First-principles data

formula, symmetry, method, result
MnBr3, R3, r²SCAN+rVV10, cell volume (hexagonal axes) 650.6 Å³; number of formula units Z 6
CuNiO2, P63/mmc, r²SCAN+U, cell volume 84.08 Å³; number of formula units Z 2
Ba3SiO5, I4/mcm, r²SCAN+rVV10, cell volume 591.5 Å³; number of formula units Z 4
Na2InAlS4, I-4, HSE06+D3, cell volume 369.6 Å³; number of formula units Z 2
In3AlSe6, R3, HSE06, cell volume (hexagonal axes) 726.9 Å³; number of formula units Z 3
Ga5AlP6, P3m1, PET-OMAD-S+D3(BJ) (machine-learned potential), cell volume 235.4 Å³; number of atoms in the cell 12
FeAl3O6, Pna2_1, r²SCAN+U, cell volume (40 atoms) 378.4 Å³; volume per atom 9.460 Å³
FrAsN2, Fd-3m, rMS-RPBEl, cell volume 574.0 Å³; number of formula units Z 8
L21 Co2FeSi, -, HSEsol, cell volume 172.2 Å³; number of formula units Z 4
ordered In0.8Ga0.2As, Cm, MACE-MPA-0+D3(BJ) (machine-learned potential), cell volume (20 atoms) 551.2 Å³
Mn15O16, P4/mmm, r²SCAN+U, cell volume 344.7 Å³; number of formula units Z 1
CaLaAlGaSi2, C2/m, HSE06, cell volume (24 atoms) 536.1 Å³
Ba2ZnMoO6, Fm-3m, r2SCAN, cell volume (40 atoms) 534.9 Å³; volume per atom 13.37 Å³
LaNi2H7, Amm2, r2SCAN, cell volume (Z = 2) 155.2 Å³
Au2AgIn, Pmm2, PBE, cell volume (Z = 1) 76.08 Å³
IrOs2O6, P4_2/mnm, PBEsol, cell volume 189.5 Å³; number of formula units Z 2
MgGeAs2, I-42d, N12, cell volume 387.5 Å³; number of atoms in the cell 16
Ag2HgGeS2Te2, Fmm2, HSE12+SOC, cell volume (32 atoms) 884.6 Å³
Rb3Au2I, P-3m1, r²SCAN+rVV10, cell volume (6 atoms) 257.5 Å³
ordered Al0.5Ga0.5P, P-4m2, PBEsol+D3, cell volume (4 atoms) 81.13 Å³
PbSnSe2, P4/mmm, r2SCAN, cell volume (Z = 1) 113.7 Å³
Os3O6Br5Cl, Fmm2, r²SCAN+D3(BJ), cell volume (Z = 4) 1226 Å³; volume per atom 20.43 Å³
NdPd2O4, I4_1/a, r2SCAN, cell volume 351.1 Å³; number of atoms in the cell 28
Sn2CdBi2, I4/mmm, r2SCAN, cell volume 302.3 Å³; number of formula units Z 2; volume per atom 30.23 Å³
BaNi9P5, P6_3/mmc, r2SCAN, cell volume 391.8 Å³; number of formula units Z 2
Zr2TiNb6, Fmmm, HSE06, cell volume 683.2 Å³; number of formula units Z 4
TaPtGe, P2_1/m, MS-PBEl, cell volume (Z = 2) 95.73 Å³
GaNi6Si, P4/mmm, PET-OMat-S (machine-learned potential), cell volume 88.41 Å³; number of formula units Z 1
Rh3Co4Ni, Pm, SevenNet-l3i5 (machine-learned potential), cell volume (Z = 1) 97.86 Å³; volume per atom 12.23 Å³
triclinic CuWO4, P-1, rev-vdW-DF2, cell volume 135.5 Å³; number of atoms in the cell 12
NaAgCdSe2, P3m1, r2SCAN, cell volume (5 atoms) 121.0 Å³
TaMnRh6, P4/mmm, BEEF-vdW, cell volume (Z = 1) 116.6 Å³